Simulation summary

With rev-vdW-DF2, we obtain for ordered PTeSe0.5S0.5 in #2 (remark: without LO-TO splitting) a highest zone-center phonon frequency of 450 cm-1. Calculations on Sr3N2 (strontium nitride) in #148 with DFT-r2SCAN yield a shear modulus of 24.3 GPa, a Young's modulus of 62.1 GPa, a Poisson ratio of 0.28, a density of 4.05 g/cm³, a hydrostatic bulk modulus of 46.0 GPa and a universal anisotropy index of 0.28. With DFT-r2SCAN, we obtain for WCo7 in #187 a log moment slope with log volume of 1.50 and a hydrostatic bulk modulus of 232 GPa. Calculations on Rb2SrP2O7 in C2/c with DFT-r2SCAN yield a bulk modulus of 46 GPa. With r²SCAN shifted to the HSE06 gap, we obtain for Ca6N3HBr2 in #164 an onset of direct absorption at 1 per μm of 3.44 eV, a computed onset above band gap of 0.13 eV, an onset of direct absorption at 10 per μm of 3.71 eV, a direct absorption at 589 nm of 0.00 per μm and an efficiency of an ideal solar cell 0.5 μm thick by direct absorption of 1.7 %. With DFT-r2SCAN, we obtain for a self-trapped electron in Li4Ca2MgSi2N6 in C2/m (remark: no self-trapped carrier was found) a trapping energy of 0.00 eV. With r²SCAN+D4, we obtain for neutral V(P) (next to 1 Al and 3 Ga) in Ga2Al2NP3 in #160 (32-atom cell) (remark: doubtful) a net spin moment of the cell of 0.250 μB and a largest spin moment on one atom of 0.028 μB. With DFT-r2SCAN, we obtain for Pd5Al2 in #15 a volume of 15 Å³/atom.